Simulation summary

Ge2BiSbTe5 (P1, triclinic) by SevenNet-l3i5 (machine-learned potential) -> conventional cell volume (Z = 1) 299.3 Å³
RhCu2 (I4/mmm, tetragonal) by PBE -> conventional cell volume 76.85 Å³, number of atoms in the cell 6, volume per atom 12.81 Å³
MoSeTe (P-3m1, trigonal) by LDA -> conventional cell volume (Z = 2) 131.0 Å³, volume per atom 21.83 Å³
BaCo2Al9 (P6/mmm) by r2SCAN -> conventional cell volume (Z = 1) 212.4 Å³, volume per atom 17.70 Å³
MgGeF6·6H2O (P21/c) by r2SCAN+rVV10 -> conventional cell volume 503.4 Å³, number of formula units Z 2, volume per atom 9.680 Å³
TaN (tantalum mononitride) (P6_3/mmc, hexagonal) by PBE -> conventional cell volume (4 atoms) 43.57 Å³, volume per atom 10.89 Å³
Co4Ni (Immm) by HSEsol -> conventional cell volume 111.0 Å³, number of formula units Z 2
LiSe8 (P-1, triclinic) by HSE06+D3(BJ) -> conventional cell volume 216.0 Å³, number of atoms in the cell 9
clinopyroxene CaZnGe2O6 (C2/c) by HSE06 -> conventional cell volume 483.6 Å³, number of atoms in the cell 40
SnPtS4 (P2/m, monoclinic) by PBE+D3(BJ) -> conventional cell volume 120.2 Å³, number of atoms in the cell 6
NaP3O4Br2 (Amm2, orthorhombic) by r2SCAN -> conventional cell volume 296.6 Å³, number of formula units Z 2
MgBi2 (I4_122, tetragonal) by LDA -> conventional cell volume (12 atoms) 377.1 Å³, volume per atom 31.42 Å³
Ag2Cu3Al5 (C2/m, monoclinic) by PBE -> conventional cell volume (Z = 2) 311.0 Å³, volume per atom 15.55 Å³
NaZn2AlO4 (I-42m) by r2SCAN -> conventional cell volume 188.4 Å³, number of atoms in the cell 16, volume per atom 11.77 Å³
Nb2AuC (P6_3/mmc, hexagonal) by r2SCAN -> conventional cell volume 119.7 Å³, number of formula units Z 2, volume per atom 14.96 Å³
CrNb12O9 (I4mm, tetragonal) by r2SCANh -> conventional cell volume (44 atoms) 587.4 Å³